{"compound": "Ti-Zr-O glass (cation ratio Ti:Zr = 78:22)", "method": "r2SCAN+rVV10", "remark": "a learned potential made the glass", "Cahill-Pohl minimum thermal conductivity at 300 K [W m-1 K-1]": 1.2, "Cahill–Pohl κ_min in the high-temperature limit [W m-1 K-1]": 1.4, "longitudinal acoustic (LA) sound velocity vLA [km s⁻¹]": 6.49, "transverse elastic wave velocity [km s⁻¹]": 3.35}
{"compound": "triclinic Sr4Sn4O11", "space_group": "No. 1", "method": "DFT-r2SCAN", "bulk modulus [GPa]": 100}
{"compound": "trigonal LaScGa2Al2", "space_group": "No. 164", "system": "(10-11) facet, top layer Sc, then Ga and, on the other side, top layer Ga, then Al", "method": "DFT-r2SCAN", "surface energy averaged over both terminations [J m⁻²]": 1.23, "average isotropic surface stress (positive = tensile) [N/m]": 0.8}
{"compound": "Pt3CuZn6", "space_group": "P21/m", "method": "DFT-r2SCAN", "density of electronic states at εF [per eV per atom]": 0.27}
{"compound": "La2SbSe5", "space_group": "Pbam", "method": "r2SCAN+rVV10", "density of states at the Fermi energy including spin-orbit interaction [per eV per atom]": 0.28}
{"compound": "RbBa2PuO6", "space_group": "P21/c", "method": "DFT-r2SCAN", "effective density of states in the valence band at 300 K [cm^-3]": 1.5e+20, "energy separation to the next valence band of the same spin [eV]": 0.00, "magnitude of the VBM offset between spin channels [eV]": 0.12}
{"compound": "rhombohedral Ba3V2O8", "space_group": "No. 166", "system": "Fe-on-vanadium substitution", "method": "r2SCAN with HSE06 band edges", "remark": "further charges may be stable", "transition level ε(+/0) measured from the VBM [eV]": 2.24, "transition level ε(+/0) measured down from the CBM [eV]": 3.14, "transition level ε(0/−) measured from the VBM [eV]": 2.90, "transition level ε(0/−) measured down from the CBM [eV]": 2.48}
{"compound": "MnP-type NiSi", "system": "biaxially strained by +2% in the (100) plane", "method": "GFN1-xTB (tight binding)", "remark": "doubtful: it relaxed to a cell whose proportions differ from the given one's by over 8%", "softest optical mode frequency at q = 0 (negative if unstable) [cm-1]": 63.21}
{"compound": "Cd5TeS4", "space_group": "I-4m2", "system": "Eu on Cd's site, site 2a at 0 0 0", "method": "r2SCAN+rVV10 with HSE06 band edges", "transition level ε(+/0) measured from the VBM [eV]": 0.46, "transition level ε(+/0) measured down from the CBM [eV]": 0.92}
{"compound": "rhombohedral Y4MgRuCu2", "space_group": "No. 166", "method": "DFT-r2SCAN", "remark": "metallic, and in good metals electrons carry most of the heat", "bulk-to-shear modulus ratio": 2.66, "longitudinal wave velocity [km s⁻¹]": 4.28, "transverse elastic wave velocity vt [km s⁻¹]": 2.14, "average elastic wave velocity vm [km s⁻¹]": 2.40, "Debye temperature [K]": 255, "minimum lattice thermal conductivity κ_min [W m-1 K-1]": 0.61}
{"compound": "trigonal BaCaPd2Ga2", "space_group": "No. 164", "method": "DFT-r2SCAN", "bulk modulus [GPa]": 58}
{"compound": "beta-Si3N4", "space_group": "No. 176", "system": "Gd-on-Si substitution", "method": "r2SCAN with HSE06 band edges", "number of unpaired non-4f electrons (q = 0)": 1, "number of unpaired non-4f electrons (q = -1)": 0.00}
{"compound": "tetragonal Sc2Mg2CuAu2Zn", "space_group": "No. 115", "method": "DFT-r2SCAN", "density of states at the Fermi energy including spin-orbit interaction [per eV per atom]": 0.51}
{"compound": "triclinic RbC2N7O6", "space_group": "No. 2", "method": "DFT-r2SCAN", "hole effective mass at 4° from [110] [m_0]": 6.1, "hole effective mass at 18° from [1−10] [m_0]": 34}
{"compound": "monoclinic Ba2Mn(HPO4)2(H2PO4)2", "space_group": "No. 14", "method": "r2SCAN+U", "energy above the convex hull [meV per atom]": 0.0, "calculated density [g/cc]": 3.61}
{"compound": "tetragonal BaPd4P2", "space_group": "No. 136", "method": "DFT-r2SCAN", "V/N [Å³/atom]": 18}
{"compound": "monoclinic La4Bi2SbAs", "space_group": "No. 10", "method": "r2SCAN+rVV10", "band center ε_6p − EF of occupied Bi states [eV]": -1.51, "number of 5s electrons per antimony atom in filled states": 1.5, "band center ε_5s − EF of occupied Sb states [eV]": -8.61, "number of 5p electrons per antimony atom in filled states": 3.7, "band center ε_5p − EF of occupied Sb states [eV]": -1.81, "number of 4s electrons per arsenic atom in filled states": 1.6}
{"compound": "Mo3S3Se2Te", "space_group": "Cm", "system": "+1.5% biaxial strain in the (001) plane", "method": "DFT (LDA)", "calculated band gap [eV]": 0.6}
{"compound": "rhombohedral MgNiMn3O8", "space_group": "No. 166", "system": "300 K", "method": "r2SCAN+U", "median MFP of heat-carrying phonons [nm]": 64, "v_median of heat-carrying phonons [km s⁻¹]": 4.3, "median lifetime of heat-carrying phonons [ps]": 12}
{"compound": "monoclinic Sr2Pd2Ag", "space_group": "No. 15", "method": "DFT-HSE06", "formation enthalpy [eV per atom]": -0.6}
{"compound": "triclinic C9H10NO9Sm", "space_group": "No. 2", "method": "r2SCAN+rVV10", "NN H–O separation [Å]": 0.97, "NN N–H separation [Å]": 1.03, "NN H–C separation [Å]": 1.08, "NN C–O separation [Å]": 1.24, "NN N–C separation [Å]": 1.36, "shortest C–C distance [Å]": 1.37}
{"compound": "Gd2Si2O7", "space_group": "C2/m", "system": "at 20 GPa", "method": "rigid-ion Morse (force field)", "remark": "doubtful: it relaxed to a cell whose proportions differ from the given one's by over 8%", "softest optical mode frequency at q = 0 (negative if unstable) [cm-1]": 107.5}
{"compound": "tetragonal ordered Rb0.75Na0.25F", "space_group": "No. 139", "method": "DFT-r2SCAN", "energy above the convex hull [meV per atom]": 67, "cohesive energy [eV per atom]": 3.68, "calculated density [g/cc]": 3.65}
{"compound": "triclinic SrLa3Cr2Ru2O12", "space_group": "No. 1", "method": "DFT-r2SCAN", "V/N [Å³/atom]": 12}
{"compound": "orthorhombic In2CrWO8", "space_group": "No. 65", "method": "r2SCAN+U", "energy above the convex hull [meV per atom]": 73, "calculated density [g/cc]": 7.02}
{"compound": "monoclinic Ba5Au3", "space_group": "No. 12", "method": "DFT-r2SCAN", "V/N [Å³/atom]": 39}
{"compound": "celestine (SrSO4)", "system": "mobile electrons", "method": "HSE06+SOC", "Seebeck coefficient (1e+18 cm⁻³ doping, 900 K) [μV/K]": -542, "Seebeck coefficient (1e+19 cm⁻³ doping, 900 K) [μV/K]": -345, "Seebeck coefficient (1e+20 cm⁻³ doping, 900 K) [μV/K]": -162}
{"compound": "triclinic Fe9Ti7O24", "space_group": "No. 1", "system": "(01-1) facet", "method": "r2SCAN+U", "remark": "may be polar", "E_surf [J m⁻²]": 1.1}
{"compound": "monoclinic Ag2Zn2TeO6", "space_group": "No. 12", "method": "DFT (LDA)", "remark": "doubtful: it includes the strain energy of another functional's geometry", "formation enthalpy [eV per atom]": -1.2}
{"compound": "cubic Na2Se (111) on top of rhombohedral ZnPtF6 (01-12)", "method": "r2SCAN+rVV10", "interface separation energy [J m⁻²]": 0.42, "closest atomic contact across the interface [Å]": 2.23, "interface dipole barrier [eV]": -2.43}
{"compound": "monoclinic MnPtSbO6", "space_group": "No. 15", "system": "600 K", "method": "r2SCAN+U", "intragranular κ_lat along the a axis (grain size 100 nm) [W m-1 K-1]": 5.4, "lattice thermal conductivity along the b axis within a single 100 nm grain [W m-1 K-1]": 5.5, "grain-interior phonon thermal conductivity parallel to c at 100 nm grain size [W m-1 K-1]": 2.9}
{"compound": "Ba3MgSn3", "space_group": "C2/m", "method": "DFT-r2SCAN", "Vzz(Mg) [×10²¹ V/m²]": 0.46, "(Vxx − Vyy)/Vzz at the Mg site": 0.59, "absolute value of the nuclear quadrupole coupling constant of magnesium [MHz]": 2.19, "highest nuclear quadrupole resonance frequency of magnesium [MHz]": 0.620}